Simulation summary

Within PBEsol, a V(Se)⁰ center in RaLi2GeSe4 (space group I-42m, no. 121) (vs. pure elements, 32 atoms/cell) is found to have an E_f of 1.92 eV.
Within r2SCAN+rVV10, Bi2SnSe4 (space group R-3m) is found to have a F_vib(50 K) of 17 meV atom⁻¹, a F_vib(100 K) of 9 meV atom⁻¹, a F_vib(200 K) of -21 meV atom⁻¹, a F_vib(298 K) of -64 meV atom⁻¹, a F_vib(600 K) of -238 meV atom⁻¹ and a F_vib(1000 K) of -529 meV atom⁻¹.
C8H10CdClN5O2S2 (space group P21) was studied in r2SCAN+rVV10, where its electron density-of-states effective mass equals 2.3 m₀, its CB effective density of states at room temperature equals 8.7e+19 cm^-3, its energy separation to the next conduction band equals 0.21 eV, its m_h* equals 5.9 m₀, its effective hole mass for density of states calculations equals 6.4 m₀ and its valence band effective density of states N_v at room temperature equals 4e+20 cm^-3.
CoCa2SbO6 (space group P2_1/c, no. 14) was studied in r2SCAN+U, where its 3d orbital population per Co atom (occupied states) equals 6.8, its occupied Co 3d band centre relative to the VBM equals -4.74 eV, its 5s orbital population per Sb atom (occupied states) equals 0.7, its occupied Sb 5s band centre relative to the VBM equals -7.98 eV, its 5p orbital population per Sb atom (occupied states) equals 1.1 and its occupied Sb 5p band centre relative to the VBM equals -4.54 eV.
Cu7Ag2(11-20) surface (space group R-3, no. 148) (4.6 Å thick film) was studied in r2SCAN, where its mean nearest-neighbor separation equals 2.456 Å, its geometric slab thickness excluding atomic radii equals 3.264 Å and its separation of the closest pair of atoms equals 2.403 Å.
In2Mg(010) surface (space group Cm, no. 8) (6.7 Å thick film) was studied in HSE06, where its calculated E_gap equals 0.00 eV.
FrEuF3 (space group Pm-3m) was studied in r2SCAN, where its average net Bader charge per Fr atom equals 0.91 e, its average net Bader charge per Eu atom equals 1.69 e and its average net Bader charge per F atom equals -0.86 e.
Within r2SCAN+U, V5Sr3O12 (space group Ia-3d, no. 230) is found to have an E(lowest non-altermagnetic order) − E(lowest altermagnetic order) of -25.4 meV per magnetic atom.
An As(P) center in magnesium tetraphosphide (MgP4) (space group P2_1/c, no. 14) (Wyckoff site 4e at 0.25, 0.21, 0.75, growth conditions giving the lowest defect formation energy) was studied in r2SCAN with HSE06 band edges, where its ΔE_f(q = 0) with the Fermi energy at the VBM equals 0.11 eV.
Within HSE06, the (Nb(Mo) + V(Mo)) complex in 2H-molybdenum disulfide (space group P6_3/mmc, no. 194) is found to have an ε(0/-) − E_v of 0.13 eV and an E_c − ε(0/-) of 1.31 eV.
Within r2SCAN, Sc3Al (space group Pm-3m) is found to have a R at λ = 450 nm of 43 %, a R at λ = 550 nm of 57 %, a R at λ = 633 nm of 60 % and a R at λ = 650 nm of 60 %.
Within r2SCAN, RhMgB (space group P6_222, no. 180) is found to have a main component V_zz of the EFG tensor at Rh of 5.69 ×10²¹ V/m², a η_Q(Rh) of 0.19, a main component V_zz of the EFG tensor at B of 1.30 ×10²¹ V/m², a η_Q(B) of 0.06, an absolute value of eQV_zz/h at the boron nucleus of 1.27 MHz and a highest nuclear quadrupole resonance frequency of boron of 0.637 MHz.
Within r2SCAN, Ag3F4 (space group I4/mmm) is found to have a magnetic ordering temperature in the mean-field approximation of 208 K, a Curie–Weiss temperature of 152 K and a magnon bandwidth of 1680 meV.
A V(Tb) center in zircon-type terbium phosphate was studied in r2SCAN with HSE06 band edges, where its PL band width W(300 K) for electron capture by the -2 state equals 0.80 eV.
Within HSE06 with spin–orbit coupling, p-type conduction in monoclinic Cu2SiS3 is found to have a largest ratio of power factor to scattering time at room temperature of 16 ×10¹⁰ W/(m K² s), a largest ratio of power factor to scattering time at 600 K of 38 ×10¹⁰ W/(m K² s) and a largest ratio of power factor to scattering time at 900 K of 54 ×10¹⁰ W/(m K² s).
CoAs2Te2O10 (space group P-1, no. 2) was studied in r2SCAN+U, where its slope of E_g versus pressure equals 0.5 meV/GPa, its calculated dE_g/d ln V equals -0.06 eV, its logarithmic volume derivative of the magnetic moment equals 0.00 and its incompressibility K equals 118 GPa.
Within r2SCAN+rVV10, MoO2ICl (space group Cc, no. 9) is found to have an E_form of -1.46 eV/atom.
W6VO12 (space group R3, no. 146) was studied in r2SCANh, where its calculated direct band gap equals 1.31 eV, its calculated band gap in the presence of spin-orbit coupling equals 1.13 eV and its crystal density equals 9.18 g/cc.
Within r2SCAN+U, Na2CuVF7 (space group Pnma) is found to have a depth of the opposite-spin VBM below the overall VBM of 1.17 eV and a width of the fully spin-polarized energy window above the CBM of 2.31 eV.
Sn7Cu2La3 (space group Cmmm, no. 65) was studied in r2SCAN, where its Cu–Sn nearest-neighbor distance equals 2.53 Å and its La–Sn nearest-neighbor distance equals 3.30 Å.
Within r2SCAN, InAl2P2As (space group Cm) (remark: without LO-TO splitting) is found to have a highest optical phonon frequency at Γ of 440 cm⁻¹.
PdAlTe4 (space group C2/m) was studied in r2SCAN+rVV10, where its width of the hyperbolic frequency range equals 0.00 eV and its mean imaginary dielectric constant ε₂ due to interband transitions at wavelengths of 800 to 2500 nm equals 41.
Nd2Re3Si5 (space group P4/mnc) was studied in r2SCAN, where its interband contribution to ε_2 at 0.5 eV equals 35, its interband contribution to ε_2 at 0.75 eV equals 31, its interband contribution to ε_2 at 1 eV equals 29, its interband contribution to ε_2 at 1.25 eV equals 22, its interband contribution to ε_2 at 1.5 eV equals 18 and its interband contribution to ε_2 at 2 eV equals 15.
Within r2SCAN, BaSr(CO3)2 (space group C2/c) is found to have a b-axis hole effective mass of 2.2 m₀, a [101] hole mass of 2.4 m₀ and a hole effective mass along a direction 14° from [10−1] of 13 m₀.
Within HSE03, GaCo3Sc2 (space group R-3m, no. 166) is found to have a V/N of 13.9 Å³ per atom.
Within r2SCAN+rVV10, PtNa2Br4 (space group I4/mmm, no. 139) is found to have a ⟨V_Bader⟩(Na) of 10.3 Å3, a ⟨V_Bader⟩(Pt) of 27.4 Å3 and a ⟨V_Bader⟩(Br) of 35.9 Å3.
Within r2SCAN+rVV10 with HSE06 band edges, the orthorhombic CaSnO3(001)/CuInSe2(110) heterointerface is found to have a VBO (CaSnO3 relative to CuInSe2) of -2.82 eV and a CBO (CaSnO3 relative to CuInSe2) of 0.651 eV.
Within PET-MAD-S 1.6 (machine-learned potential), ScCuAg4 (space group R3m) is found to have a Voigt–Reuss–Hill shear modulus of 33.18 GPa, an E_Hill of 88.77 GPa, a highest zone-center phonon frequency of the computed cell of 284.3 cm⁻¹, an isotropic Poisson ratio (VRH) of 0.338, a polycrystalline longitudinal sound velocity of 3.974 km s⁻¹ and a transverse acoustic velocity v_T in polycrystalline form of 1.966 km s⁻¹.
olivine-type InLiGeO4 was studied in r2SCAN, where its V/N equals 11.7 Å³ per atom.
Within vdW-DF-cx, FeMnK2C6N6 (space group Fm-3m, no. 225) is found to have a total magnetic moment per atom of 0.31 μB/atom.
Within r2SCAN, GaRhV2 (space group I4/mmm, no. 139) is found to have an unscreened Drude ħω_p of 3.01 eV, a minimum Drude plasma frequency over polarization directions of 1.50 eV, a lowest bulk plasmon energy of 17.20 eV, a total solar absorptance of an opaque surface of 39 %, a visible light transmission (VLT) through a 10 nm film of 14 % and a width of the hyperbolic frequency range of 0.00 eV.
Within r2SCAN+rVV10, BiZnCa2Sb (space group Cmc2_1, no. 36) is found to have a convex hull distance ΔE_hull of 0.0 meV atom⁻¹, a cohesive energy of the solid of 3.17 eV/atom, a crystal density of 5.59 g/cc and an E_form (SOC) of -0.864 eV/atom.